Calculated properties

compound & space group & lab value & method & formation energy from the elements [eV atom⁻¹] \\
\hline
ScGe & Cmcm & - & DFT (r2SCAN) & -0.9 \\
Cu6GdO8Cl & Fm-3m & - & DFT (r2SCAN) & -1.2 \\
Nb2SrFr2O7 & C2/m & - & DFT (r2SCAN) & -2.8 \\
As2S5 (arsenic(V) sulfide) & Fdd2 & As2S5 (phase not stated): formation enthalpy -146 kJ/mol (298 K) & r2SCAN+rVV10 & 0.1 \\